HfSeTe (P63mc) was studied in r2SCAN+rVV10, where its unit cell volume (Z = 2) equals 169.1 Å³ and its volume per atom equals 28.19 Å³. antimony selenoiodide (Pnma) was studied in PET-MAD-S 1.6+D3(BJ) (machine-learned potential), where its volume of the unit cell (Z = 4) equals 383.2 Å³. Within SevenNet-l3i5 (machine-learned potential), CdNi₃ (I4/mmm) is found to have a unit-cell volume of 207.7 Å³ and a number of atoms in the cell of 16. Within r2SCAN+U, vanadium dioxide (Pmma) is found to have a unit cell volume of 118.3 Å³ and a number of formula units Z of 4. Within DFT-LDA, D022 Ni₃Ta is found to have a unit cell volume of 92.85 Å³ and a number of atoms in the cell of 8. Within DFT (PBEsol), As₂BiGa₄P (P4̄m2) is found to have a cell volume V of 192.0 Å³ and a number of atoms in the cell of 8. Within r2SCAN meta-GGA, Ba₂GeO₆Si (Fm3̄m) is found to have a conventional cell volume of 457.1 Å³, a number of formula units Z of 4 and a volume per atom of 11.43 Å³. AlGaIn₂Sb₄ (R3m) was studied in DFT (PBEsol), where its unit cell volume (hexagonal axes) equals 762.4 Å³ and its number of formula units Z equals 3. Within PBE+D3(BJ), ordered ZrSSe₀.₅Te₀.₅ (Pm) is found to have a volume of the conventional unit cell (6 atoms) of 146.4 Å³. AgAlIn₄Se₈ (P4̄2m) was studied in r2SCAN meta-GGA, where its volume of the conventional unit cell (14 atoms) equals 398.5 Å³. ordered YSc₀.₅Al₀.₂₅In₀.₂₅N₂ (Pm) was studied in PET-OMat-S (machine-learned potential), where its volume of the unit cell equals 206.8 Å³ and its number of atoms in the cell equals 16. Within r2SCAN+rVV10, EuLi₂O₄Si (I4̄2m) is found to have a unit cell volume of 174.7 Å³ and a number of formula units Z of 2. Within HSE06 hybrid DFT, CdSe₂Sn (P4/mmm) is found to have a volume of the conventional unit cell of 99.92 Å³ and a number of formula units Z of 1. Within DFT (PBEsol), BiI₆Li₂Na (R3) is found to have a unit cell volume (hexagonal axes, 30 atoms) of 1031 Å³. Mo₂Si₈WZr (P4/mmm) was studied in HISS, where its volume of the unit cell equals 165.9 Å³ and its number of atoms in the cell equals 12. Within r2SCAN+rVV10, C₁₆H₃₀N₂O₄ (C2) is found to have a cell volume V (104 atoms) of 849.7 Å³.